H46Si30N14O10 glass (1.978 g/cm3) by r²SCAN+rVV10 (remark: a learned potential made the glass) => phonon heat capacity Cv(500 K) in the harmonic approximation 1.31 J g⁻¹ K⁻¹, phonon heat capacity Cv(600 K) in the harmonic approximation 1.43 J g⁻¹ K⁻¹
54.3ZrO2–30.9HfO2–6.4Lu2O3–8.5TiO2 glass (mol%) by r²SCAN+rVV10 (remark: a learned potential made the glass) => phonon heat capacity Cv(100 K) in the harmonic approximation 0.145 J g⁻¹ K⁻¹, phonon heat capacity Cv(150 K) in the harmonic approximation 0.224 J g⁻¹ K⁻¹, phonon heat capacity Cv(200 K) in the harmonic approximation 0.285 J g⁻¹ K⁻¹, phonon heat capacity Cv(250 K) in the harmonic approximation 0.330 J g⁻¹ K⁻¹, phonon heat capacity Cv(300 K) in the harmonic approximation 0.363 J g⁻¹ K⁻¹, phonon heat capacity Cv(400 K) in the harmonic approximation 0.404 J g⁻¹ K⁻¹
25Al2O3–38.7MgO–36.2SiO2 glass (mol%) by r²SCAN+rVV10 (remark: a learned potential made the glass) => phonon heat capacity Cv(100 K) in the harmonic approximation 0.257 J g⁻¹ K⁻¹, phonon heat capacity Cv(150 K) in the harmonic approximation 0.433 J g⁻¹ K⁻¹, phonon heat capacity Cv(200 K) in the harmonic approximation 0.582 J g⁻¹ K⁻¹, phonon heat capacity Cv(250 K) in the harmonic approximation 0.702 J g⁻¹ K⁻¹, phonon heat capacity Cv(300 K) in the harmonic approximation 0.799 J g⁻¹ K⁻¹, phonon heat capacity Cv(400 K) in the harmonic approximation 0.935 J g⁻¹ K⁻¹
amorphous Al56Zr39Hf5 oxide by r²SCAN+rVV10 (remark: a learned potential made the glass) => phonon heat capacity Cv(500 K) in the harmonic approximation 0.670 J g⁻¹ K⁻¹, phonon heat capacity Cv(600 K) in the harmonic approximation 0.699 J g⁻¹ K⁻¹
amorphous Al80Si14Zr6 oxide by r²SCAN+rVV10 (remark: a learned potential made the glass) => phonon heat capacity Cv(500 K) in the harmonic approximation 0.950 J g⁻¹ K⁻¹, phonon heat capacity Cv(600 K) in the harmonic approximation 1.00 J g⁻¹ K⁻¹
Sb33Ge31Te36 glass by r²SCAN+rVV10 (remark: a learned potential made the glass) => phonon heat capacity Cv(100 K) in the harmonic approximation 0.181 J g⁻¹ K⁻¹, phonon heat capacity Cv(150 K) in the harmonic approximation 0.204 J g⁻¹ K⁻¹, phonon heat capacity Cv(200 K) in the harmonic approximation 0.214 J g⁻¹ K⁻¹, phonon heat capacity Cv(250 K) in the harmonic approximation 0.220 J g⁻¹ K⁻¹, phonon heat capacity Cv(300 K) in the harmonic approximation 0.222 J g⁻¹ K⁻¹, phonon heat capacity Cv(400 K) in the harmonic approximation 0.225 J g⁻¹ K⁻¹
amorphous Si70B30 oxynitride with 43% N by r²SCAN+rVV10 (remark: a learned potential made the glass) => phonon heat capacity Cv(100 K) in the harmonic approximation 0.217 J g⁻¹ K⁻¹, phonon heat capacity Cv(150 K) in the harmonic approximation 0.372 J g⁻¹ K⁻¹, phonon heat capacity Cv(200 K) in the harmonic approximation 0.512 J g⁻¹ K⁻¹, phonon heat capacity Cv(250 K) in the harmonic approximation 0.636 J g⁻¹ K⁻¹, phonon heat capacity Cv(300 K) in the harmonic approximation 0.743 J g⁻¹ K⁻¹, phonon heat capacity Cv(400 K) in the harmonic approximation 0.910 J g⁻¹ K⁻¹
Fe72B23Cu5 glass by r2SCAN (remark: a learned potential made the glass) => phonon heat capacity Cv(100 K) in the harmonic approximation 0.230 J g⁻¹ K⁻¹, phonon heat capacity Cv(150 K) in the harmonic approximation 0.333 J g⁻¹ K⁻¹, phonon heat capacity Cv(200 K) in the harmonic approximation 0.396 J g⁻¹ K⁻¹, phonon heat capacity Cv(250 K) in the harmonic approximation 0.436 J g⁻¹ K⁻¹, phonon heat capacity Cv(300 K) in the harmonic approximation 0.463 J g⁻¹ K⁻¹, phonon heat capacity Cv(400 K) in the harmonic approximation 0.494 J g⁻¹ K⁻¹
Co80B11Si9 glass by r2SCAN (remark: a learned potential made the glass; some cells are partly ordered) => phonon heat capacity Cv(100 K) in the harmonic approximation 0.232 J g⁻¹ K⁻¹, phonon heat capacity Cv(150 K) in the harmonic approximation 0.325 J g⁻¹ K⁻¹, phonon heat capacity Cv(200 K) in the harmonic approximation 0.379 J g⁻¹ K⁻¹, phonon heat capacity Cv(250 K) in the harmonic approximation 0.411 J g⁻¹ K⁻¹, phonon heat capacity Cv(300 K) in the harmonic approximation 0.432 J g⁻¹ K⁻¹, phonon heat capacity Cv(400 K) in the harmonic approximation 0.456 J g⁻¹ K⁻¹
Al0.5Hf0.5O0.7N0.7 glass by r²SCAN+rVV10 (remark: a learned potential made the glass) => phonon heat capacity Cv(100 K) in the harmonic approximation 0.126 J g⁻¹ K⁻¹, phonon heat capacity Cv(150 K) in the harmonic approximation 0.194 J g⁻¹ K⁻¹, phonon heat capacity Cv(200 K) in the harmonic approximation 0.253 J g⁻¹ K⁻¹, phonon heat capacity Cv(250 K) in the harmonic approximation 0.301 J g⁻¹ K⁻¹, phonon heat capacity Cv(300 K) in the harmonic approximation 0.338 J g⁻¹ K⁻¹, phonon heat capacity Cv(400 K) in the harmonic approximation 0.387 J g⁻¹ K⁻¹
amorphous La90Zr10 oxynitride with 39% N by r²SCAN+rVV10 (remark: a learned potential made the glass) => phonon heat capacity Cv(100 K) in the harmonic approximation 0.171 J g⁻¹ K⁻¹, phonon heat capacity Cv(150 K) in the harmonic approximation 0.234 J g⁻¹ K⁻¹, phonon heat capacity Cv(200 K) in the harmonic approximation 0.275 J g⁻¹ K⁻¹, phonon heat capacity Cv(250 K) in the harmonic approximation 0.301 J g⁻¹ K⁻¹, phonon heat capacity Cv(300 K) in the harmonic approximation 0.319 J g⁻¹ K⁻¹, phonon heat capacity Cv(400 K) in the harmonic approximation 0.340 J g⁻¹ K⁻¹
33.3Bi2O3–66.7PbO glass (mol%) by r²SCAN+rVV10 (remark: a learned potential made the glass; the cells have voids) => phonon heat capacity Cv(100 K) in the harmonic approximation 0.128 J g⁻¹ K⁻¹, phonon heat capacity Cv(150 K) in the harmonic approximation 0.162 J g⁻¹ K⁻¹, phonon heat capacity Cv(200 K) in the harmonic approximation 0.186 J g⁻¹ K⁻¹, phonon heat capacity Cv(250 K) in the harmonic approximation 0.202 J g⁻¹ K⁻¹, phonon heat capacity Cv(300 K) in the harmonic approximation 0.213 J g⁻¹ K⁻¹, phonon heat capacity Cv(400 K) in the harmonic approximation 0.226 J g⁻¹ K⁻¹
Si88H12 glass (2.167 g/cm3) by r²SCAN+rVV10 (remark: a learned potential made the glass) => phonon heat capacity Cv(500 K) in the harmonic approximation 0.883 J g⁻¹ K⁻¹, phonon heat capacity Cv(600 K) in the harmonic approximation 0.910 J g⁻¹ K⁻¹
Si0.52Al0.29Zr0.1B0.09O1.408N0.268 glass by r²SCAN+rVV10 (remark: a learned potential made the glass) => phonon heat capacity Cv(500 K) in the harmonic approximation 0.902 J g⁻¹ K⁻¹, phonon heat capacity Cv(600 K) in the harmonic approximation 0.958 J g⁻¹ K⁻¹
Mo60Y24Ti16 glass by r2SCAN (remark: a learned potential made the glass) => phonon heat capacity Cv(500 K) in the harmonic approximation 0.283 J g⁻¹ K⁻¹, phonon heat capacity Cv(600 K) in the harmonic approximation 0.285 J g⁻¹ K⁻¹
Co64B27Mo9 glass by r2SCAN (remark: a learned potential made the glass) => phonon heat capacity Cv(100 K) in the harmonic approximation 0.207 J g⁻¹ K⁻¹, phonon heat capacity Cv(150 K) in the harmonic approximation 0.300 J g⁻¹ K⁻¹, phonon heat capacity Cv(200 K) in the harmonic approximation 0.360 J g⁻¹ K⁻¹, phonon heat capacity Cv(250 K) in the harmonic approximation 0.399 J g⁻¹ K⁻¹, phonon heat capacity Cv(300 K) in the harmonic approximation 0.425 J g⁻¹ K⁻¹, phonon heat capacity Cv(400 K) in the harmonic approximation 0.456 J g⁻¹ K⁻¹
amorphous Zr61Y39 by r2SCAN (remark: a learned potential made the glass; some cells are partly ordered) => phonon heat capacity Cv(500 K) in the harmonic approximation 0.273 J g⁻¹ K⁻¹, phonon heat capacity Cv(600 K) in the harmonic approximation 0.274 J g⁻¹ K⁻¹
Si20Ge14Se50S16 glass by r²SCAN+rVV10 (remark: a learned potential made the glass) => phonon heat capacity Cv(500 K) in the harmonic approximation 0.395 J g⁻¹ K⁻¹, phonon heat capacity Cv(600 K) in the harmonic approximation 0.400 J g⁻¹ K⁻¹
Cu51La49 glass by r2SCAN (remark: a learned potential made the glass) => phonon heat capacity Cv(100 K) in the harmonic approximation 0.209 J g⁻¹ K⁻¹, phonon heat capacity Cv(150 K) in the harmonic approximation 0.229 J g⁻¹ K⁻¹, phonon heat capacity Cv(200 K) in the harmonic approximation 0.237 J g⁻¹ K⁻¹, phonon heat capacity Cv(250 K) in the harmonic approximation 0.241 J g⁻¹ K⁻¹, phonon heat capacity Cv(300 K) in the harmonic approximation 0.243 J g⁻¹ K⁻¹, phonon heat capacity Cv(400 K) in the harmonic approximation 0.245 J g⁻¹ K⁻¹
58.8PbO–17.6Bi2O3–23.5BaO glass (mol%) by r²SCAN+rVV10 (remark: a learned potential made the glass) => phonon heat capacity Cv(500 K) in the harmonic approximation 0.240 J g⁻¹ K⁻¹, phonon heat capacity Cv(600 K) in the harmonic approximation 0.244 J g⁻¹ K⁻¹
Si0.56Ca0.44O1.174N0.258 glass by r²SCAN+rVV10 (remark: a learned potential made the glass) => phonon heat capacity Cv(500 K) in the harmonic approximation 0.903 J g⁻¹ K⁻¹, phonon heat capacity Cv(600 K) in the harmonic approximation 0.949 J g⁻¹ K⁻¹
Co63Zr14Ta12Fe11 glass by r2SCAN (remark: a learned potential made the glass; some cells are partly ordered) => phonon heat capacity Cv(500 K) in the harmonic approximation 0.312 J g⁻¹ K⁻¹, phonon heat capacity Cv(600 K) in the harmonic approximation 0.315 J g⁻¹ K⁻¹
amorphous As16Ge11Te73 by r²SCAN+rVV10 (remark: a learned potential made the glass) => phonon heat capacity Cv(500 K) in the harmonic approximation 0.218 J g⁻¹ K⁻¹, phonon heat capacity Cv(600 K) in the harmonic approximation 0.219 J g⁻¹ K⁻¹
amorphous Ni68Ti12Ta11N9 by r2SCAN (remark: a learned potential made the glass) => phonon heat capacity Cv(500 K) in the harmonic approximation 0.358 J g⁻¹ K⁻¹, phonon heat capacity Cv(600 K) in the harmonic approximation 0.363 J g⁻¹ K⁻¹